Computed values

[r²SCAN] indium(I) sulfide (Pn-3m, cubic): cell volume (6 atoms) = 268.8 Å³
[r²SCAN] strontium peroxide (I4/mmm, tetragonal): cell volume = 83.55 Å³, number of formula units Z = 2
[r²SCAN] CuFe2LiS4 (P-1, triclinic): cell volume = 304.2 Å³, number of atoms in the cell = 16
[LDA] GaInSeTe (P-3m1, trigonal): cell volume = 232.0 Å³, number of formula units Z = 2